Within r2SCAN+rVV10, triclinic C31H26N2O4S2 (P1) is found to have an effective mass of electrons of 4.50 m_0.

Within r2SCAN+rVV10, trigonal Ag1 Br6 K1 Ti1 (P-31c) is found to have an effective mass of electrons of 4.60 m_0.

Within DFT (PBEsol), rhombohedral B1 Cd2 Cl2 Cs1 O3 (R32) is found to have an effective mass of electrons of 0.52 m_0.

monoclinic F6 Fr1 Tl5 (C2/m) was studied in DFT (r2SCAN), where its effective mass of electrons equals 0.72 m_0.

Within r2SCAN+rVV10, rhombohedral K1 La1 Te2 (R-3m) is found to have an effective mass of electrons of 0.58 m_0.

Within r2SCAN+rVV10, triclinic C15H15N3OS (P-1) is found to have an effective mass of electrons of 3.30 m_0.

tetragonal Br4 Cu1 In1 (I-4) was studied in DFT (r2SCAN), where its effective mass of electrons equals 0.42 m_0.

Within r2SCAN+rVV10, C16H16BrNO2 (P-1) is found to have an effective mass of electrons of 3.80 m_0.

monoclinic F6 Sn1 U1 (P2/c) was studied in r2SCAN+rVV10, where its effective mass of electrons equals 32.00 m_0.

Within r2SCAN+rVV10, RbNaTeBr6 (P312) is found to have an effective mass of electrons of 1.60 m_0.

CaNbNO2 (P4mm) was studied in DFT (r2SCAN) (remark: doubtful), where its effective mass of electrons equals 0.68 m_0.

Within mBJ, monoclinic ordered MgSnP0.5As1.5 (Pm) (remark: doubtful: the gap is so narrow that the bands may be inverted) is found to have an effective mass of electrons of 0.09 m_0.

orthorhombic Na1 O8 Ta3 (Ibam) was studied in DFT (r2SCAN), where its effective mass of electrons equals 1.20 m_0.

C18H24N6O6S2 (P-1) was studied in r2SCAN+rVV10, where its effective mass of electrons equals 12.00 m_0.

Within r2SCAN+rVV10, monoclinic Ce1 Na3 Pr2 S6 (C2/m) is found to have an effective mass of electrons of 0.64 m_0.

Within DFT (r2SCAN), trigonal Gd6 Mn1 S14 Si2 (P3) is found to have an effective mass of electrons of 1.80 m_0.

Ba5RhBr5 (C2/m) was studied in r2SCAN+rVV10, where its effective mass of electrons equals 3.20 m_0.

Within vdW-DF-C09, orthorhombic Fe1 S1 Se1 (Pmn2_1) is found to have an effective mass of electrons of 1.41 m_0.

orthorhombic Ga1 Mg1 O4 Sc1 (Imma) was studied in DFT-LDA, where its effective mass of electrons equals 0.40 m_0.

Within DFT (r2SCAN), tetragonal Ag1 Nb1 O8 Pa2 (I-4) is found to have an effective mass of electrons of 6.20 m_0.

Within r2SCAN+rVV10, CsRb3Np2S6 (C2/m) is found to have an effective mass of electrons of 43.00 m_0.

monoclinic Ag1 O5 Se2 (C2/c) was studied in r2SCAN+rVV10, where its effective mass of electrons equals 3.00 m_0.

Within DFT (r2SCAN), cubic Cd2 O7 Os2 (Fd-3m) is found to have an effective mass of electrons of 0.80 m_0.

Within r2SCAN+rVV10, tetragonal ordered CsSr0.5Ca0.5As (P-4m2) is found to have an effective mass of electrons of 0.31 m_0.

C16H20N2O6 (P-1) was studied in r2SCAN+rVV10, where its effective mass of electrons equals 6.20 m_0.

Within DFT (PBEsol), BaMg2P2O8 (P-3) (-3% biaxial strain in the (0001) plane) is found to have an effective mass of electrons of 0.50 m_0.

rhombohedral Ge1 Na1 O12 P3 Ti1 (R-3) was studied in DFT (r2SCAN), where its effective mass of electrons equals 42.00 m_0.

Na2CuMnF8 (C2/m) was studied in r2SCAN+U, where its effective mass of electrons equals 11.00 m_0.

brookite TiO2 (Pbca) (+3.6% shear strain between [001] and [100]) was studied in DFT (r2SCAN), where its effective mass of electrons equals 1.37 m_0. In the lab, unstrained TiO2 (anatase, I41/amd) shows an electron mass of 1 m_e (single crystal).

trigonal Fr1 O4 Rb1 S1 (P3m1) was studied in DFT (r2SCAN), where its effective mass of electrons equals 0.43 m_0.

cubic H6 Mn1 Na1 Sr1 (F-43m) was studied in DFT (r2SCAN), where its effective mass of electrons equals 3.40 m_0.

Al3GaSe2S2 (Pm) was studied in DFT (r2SCAN), where its effective mass of electrons equals 0.47 m_0.